First-principles data

C₅H₅AgN₂O₂ [P2₁/c]
functional: r²SCAN+rVV10
Vzz(Ag): -17.4 ×10²¹ V/m²
Ag quadrupolar asymmetry parameter ηQ: 0.20